## Cu5Ga3 [Cmcm]
DFT (r2SCAN) results
ΔE_hull: 53 meV per atom
cohesive energy Ec: 3.56 eV per atom
Fermi-level density of states: 0.18 per eV per atom
unrenormalized Sommerfeld coefficient γ0: 3.52 mJ/(mol K²)
ρ: 8.62 g cm⁻³

## WPt [Pmma]
PET-OMAD-S (machine-learned potential) results
lowest zone-centre optic mode frequency (negative when imaginary): 79.02 cm⁻¹
average linear thermal expansion coefficient at room temperature: 6.251 ppm/K
average Grüneisen parameter at room temperature: 2.170
Cp at room temperature: 48.54 J/(mol K)
standard entropy at 298.15 K: 72.20 J/(mol K)

## Ag5Zn4Sn [P4/mmm]
DFT (r2SCAN) results
ΔE_hull: 59 meV per atom
cohesive energy Ec: 2.33 eV per atom
Fermi-level density of states: 0.26 per eV per atom
unrenormalized Sommerfeld coefficient γ0: 6.2 mJ/(mol K²)
ρ: 9.06 g cm⁻³
DFT+SOC formation energy: 0.019 eV per atom

## La3Mg2Pd4 [C2/m]
DFT (r2SCAN) results
ΔE_hull: 42 meV per atom
cohesive energy Ec: 4.23 eV per atom
Fermi-level density of states: 0.63 per eV per atom
unrenormalized Sommerfeld coefficient γ0: 13.41 mJ/(mol K²)
ρ: 6.99 g cm⁻³

## Rb4CaF5 [I4/m]
DFT (r2SCAN) results
ΔE_hull: 41 meV per atom
cohesive energy Ec: 3.91 eV per atom
Fermi-level density of states: 0.12 per eV per atom
unrenormalized Sommerfeld coefficient γ0: 2.8 mJ/(mol K²)
ρ: 3.13 g cm⁻³

## Ti5CuZn2 [I4/mmm]
DFT (r2SCAN) results
ΔE_hull: 72 meV per atom
cohesive energy Ec: 3.89 eV per atom
Fermi-level density of states: 0.62 per eV per atom
unrenormalized Sommerfeld coefficient γ0: 11.68 mJ/(mol K²)
ρ: 5.77 g cm⁻³

## Hf3ZnO [Cmcm]
r2SCAN, harmonic, at constant volume results
CV(298 K) from r2SCAN harmonic phonons: 114.5 J/(mol K)

## bridgmanite (magnesium metasilicate) (MgSiO3)
DFT (r2SCAN) results
entropy of lattice vibrations at 50 K: 0.5 J/(mol K)
entropy of lattice vibrations at 100 K: 6.0 J/(mol K)
entropy of lattice vibrations at 200 K: 30.0 J/(mol K)
entropy of lattice vibrations at 298 K: 57.0 J/(mol K)
entropy of lattice vibrations at 600 K: 125.0 J/(mol K)
entropy of lattice vibrations at 1000 K: 183.5 J/(mol K)
measured: standard entropy 58.698 J/(mol K) (Mg-perovskite, 298 K)

## V5Ni [P2/m], +0.5% (001) biaxial strain
PBEsol+DMFT results
electronic specific heat coefficient: 24.762 mJ/(mol K²)

## AuRhS2 [R-3m]
DFT-PBEsol results
standard entropy at 298.15 K: 120.04 J/(mol K)

## VIr2Rh [P4/mmm], +2% (110) biaxial strain
PBEsol+DMFT results
electronic specific heat coefficient: 5.756 mJ/(mol K²)

## Hf2PdPt3 [P4mm]
DFT (r2SCAN) results
ΔE_hull: 70 meV per atom
cohesive energy Ec: 6.70 eV per atom
Fermi-level density of states: 0.55 per eV per atom
unrenormalized Sommerfeld coefficient γ0: 7.80 mJ/(mol K²)
ρ: 16.98 g cm⁻³
DFT+SOC formation energy: -1.029 eV per atom

## MoFePt6 [P4/mmm]
DFT (r2SCAN) results
ΔE_hull: 47 meV per atom
cohesive energy Ec: 5.81 eV per atom
Fermi-level density of states: 0.78 per eV per atom
unrenormalized Sommerfeld coefficient γ0: 14.80 mJ/(mol K²)
ρ: 18.33 g cm⁻³
DFT+SOC formation energy: -0.247 eV per atom

## Co3Pt12Zn [P4/mmm]
DFT (r2SCAN) results
ΔE_hull: 0.0 meV per atom
cohesive energy Ec: 5.43 eV per atom
Fermi-level density of states: 0.81 per eV per atom
unrenormalized Sommerfeld coefficient γ0: 30.6 mJ/(mol K²)
ρ: 18.42 g cm⁻³
DFT+SOC formation energy: -0.177 eV per atom

## CaTiAs2 [R-3m]
DFT (r2SCAN) results
ΔE_hull: 0.0 meV per atom
cohesive energy Ec: 4.31 eV per atom
Fermi-level density of states: 0.20 per eV per atom
unrenormalized Sommerfeld coefficient γ0: 1.92 mJ/(mol K²)
ρ: 4.66 g cm⁻³

## SrPtZnSi2 [I-4m2]
DFT (r2SCAN) results
ΔE_hull: 35 meV per atom
cohesive energy Ec: 4.32 eV per atom
Fermi-level density of states: 0.30 per eV per atom
unrenormalized Sommerfeld coefficient γ0: 3.50 mJ/(mol K²)
ρ: 7.33 g cm⁻³
DFT+SOC formation energy: -0.651 eV per atom

## WMn4Al3 [P4/mmm]
DFT (r2SCAN) results
ΔE_hull: 101 meV per atom
cohesive energy Ec: 4.11 eV per atom
Fermi-level density of states: 0.32 per eV per atom
unrenormalized Sommerfeld coefficient γ0: 6.00 mJ/(mol K²)
ρ: 7.61 g cm⁻³
DFT+SOC formation energy: -0.145 eV per atom

## Sr2Co12P7 [P-6]
DFT (r2SCAN) results
ΔE_hull: 66 meV per atom
cohesive energy Ec: 4.53 eV per atom
Fermi-level density of states: 0.25 per eV per atom
unrenormalized Sommerfeld coefficient γ0: 12.4 mJ/(mol K²)
ρ: 7.05 g cm⁻³

## YHfAg6 [Pmm2]
DFT (r2SCAN) results
ΔE_hull: 54 meV per atom
cohesive energy Ec: 3.57 eV per atom
Fermi-level density of states: 0.45 per eV per atom
unrenormalized Sommerfeld coefficient γ0: 8.40 mJ/(mol K²)
ρ: 10.01 g cm⁻³
DFT+SOC formation energy: -0.114 eV per atom

## HfZr2Co6Sn3 [Immm]
PBEsol+DMFT results
electronic specific heat coefficient: 84.25 mJ/(mol K²)

## Nb2Mo2AlC3 [P63/mmc]
DFT (r2SCAN) results
ΔE_hull: 29 meV per atom
cohesive energy Ec: 6.74 eV per atom
Fermi-level density of states: 0.48 per eV per atom
unrenormalized Sommerfeld coefficient γ0: 9.12 mJ/(mol K²)
ρ: 7.33 g cm⁻³

## Y2ScZrBi4 [P2/m]
r2SCAN+rVV10 results
ΔE_hull: 49 meV per atom
cohesive energy Ec: 4.50 eV per atom
Fermi-level density of states: 0.34 per eV per atom
unrenormalized Sommerfeld coefficient γ0: 6.48 mJ/(mol K²)
ρ: 8.32 g cm⁻³
DFT+SOC formation energy: -0.843 eV per atom

## Ti2VCoIr2Al2 [P-4m2]
DFT (r2SCAN) results
ΔE_hull: 0.0 meV per atom
cohesive energy Ec: 5.90 eV per atom
Fermi-level density of states: 0.15 per eV per atom
unrenormalized Sommerfeld coefficient γ0: 2.72 mJ/(mol K²)
ρ: 9.54 g cm⁻³
DFT+SOC formation energy: -0.872 eV per atom

## Hf6FeSi2 [P-62m]
DFT (r2SCAN) results
ΔE_hull: 109 meV per atom
cohesive energy Ec: 6.26 eV per atom
Fermi-level density of states: 0.76 per eV per atom
unrenormalized Sommerfeld coefficient γ0: 16.02 mJ/(mol K²)
ρ: 11.7 g cm⁻³
DFT+SOC formation energy: -0.466 eV per atom

## CeNi2Sn2 [P4/nmm]
DFT (r2SCAN) results
ΔE_hull: 0.0 meV per atom
cohesive energy Ec: 4.50 eV per atom
Fermi-level density of states: 0.65 per eV per atom
unrenormalized Sommerfeld coefficient γ0: 7.60 mJ/(mol K²)
ρ: 8.27 g cm⁻³
DFT+SOC formation energy: -0.535 eV per atom
measured: Sommerfeld coefficient 250 mJ/(mol K²) (CaBe2Ge2 type, heat capacity)

## InHfS2 [R-3m]
DFT (r2SCAN) results
ΔE_hull: 49 meV per atom
cohesive energy Ec: 4.97 eV per atom
Fermi-level density of states: 0.40 per eV per atom
unrenormalized Sommerfeld coefficient γ0: 3.72 mJ/(mol K²)
ρ: 6.04 g cm⁻³
DFT+SOC formation energy: -1.301 eV per atom

## Mg4In2N [I4_1/amd]
DFT (r2SCAN) results
ΔE_hull: 14 meV per atom
cohesive energy Ec: 2.75 eV per atom
Fermi-level density of states: 0.13 per eV per atom
unrenormalized Sommerfeld coefficient γ0: 2.17 mJ/(mol K²)
ρ: 4.45 g cm⁻³

## LiMgCoPb [F-43m]
PBEsol+DMFT results
electronic specific heat coefficient: 10.632 mJ/(mol K²)

## WCr3B4 [Imm2]
DFT (r2SCAN) results
ΔE_hull: 7 meV per atom
cohesive energy Ec: 5.81 eV per atom
Fermi-level density of states: 0.33 per eV per atom
unrenormalized Sommerfeld coefficient γ0: 6.32 mJ/(mol K²)
ρ: 8.92 g cm⁻³
DFT+SOC formation energy: -0.401 eV per atom

## Hf3Fe4As4 [Pm]
DFT (r2SCAN) results
ΔE_hull: 73 meV per atom
cohesive energy Ec: 5.06 eV per atom
Fermi-level density of states: 0.27 per eV per atom
unrenormalized Sommerfeld coefficient γ0: 6.9 mJ/(mol K²)
ρ: 9.70 g cm⁻³
DFT+SOC formation energy: -0.581 eV per atom

## MoAlOF2 [P4/mmm], with the lattice vectors of MoInOF2
PBEsol+DMFT results
electronic specific heat coefficient: 31.220 mJ/(mol K²)

## TiAgAl3 [P3m1], at p = 5 GPa
PBEsol+DMFT results
electronic specific heat coefficient: 8.290 mJ/(mol K²)